Simulation summary

formula	symmetry	method	result
Au3Ga3S3Te2Se	P31m	r2SCAN+D3(BJ)	unit cell volume 288.4 Å³; number of atoms in the cell 12
orthorhombic TiW	Cmmm	DFT-PBE	unit cell volume (4 atoms) 64.68 Å³
orthorhombic Hf₂ZrGa₃	Cmmm	MACE-MPA-0 (machine-learned potential)	unit cell volume (Z = 2) 222.5 Å³; volume per atom 18.54 Å³
Co5Pt4	I4/mmm	PET-OMat-S (machine-learned potential)	unit cell volume (18 atoms) 236.3 Å³; volume per atom 13.13 Å³
BaCa2I2Br4	C2	DFT-PBEsol	unit cell volume 683.9 Å³; number of formula units Z 2; volume per atom 37.99 Å³
monoclinic BiSbSeTe₂	P2₁/m	MACE-MPA-0+D3(BJ) (machine-learned potential)	unit cell volume (Z = 2) 311.1 Å³
orthorhombic LaCoPbGeSi	Imm2	DFT-HSE06	unit cell volume (10 atoms) 202.3 Å³
SrWF6	Fm-3m	DFT-r2SCAN	unit cell volume 668.5 Å³; number of formula units Z 4; volume per atom 20.89 Å³
tetragonal Mn₂CoZn	P4mm	PET-OMat-S (machine-learned potential)	unit cell volume (Z = 1) 49.26 Å³; volume per atom 12.31 Å³
trigonal Co₇Se₈	P3₁21	DFT-r2SCAN	unit cell volume (Z = 3) 719.5 Å³
MgCd3O4	P3m1	PET-OMAD-S (machine-learned potential)	unit cell volume 121.1 Å³; number of formula units Z 1
Ni2Bi3	P-3m1	DFT-PBE	unit cell volume 116.1 Å³; number of formula units Z 1
Mg2AgGe	F-43m	PET-OMat-S (machine-learned potential)	unit cell volume 311.8 Å³; number of formula units Z 4
cubic LaAu₃O₄	Pm3̄n	HSEsol	unit cell volume (Z = 2) 227.4 Å³; volume per atom 14.21 Å³
ceria (CeO2)	Fm-3m	DFT (LDA)	unit cell volume (12 atoms) 154.2 Å³
orthorhombic CdFeO₃	Pnma	r2SCAN+U	unit cell volume 212.4 Å³; number of formula units Z 4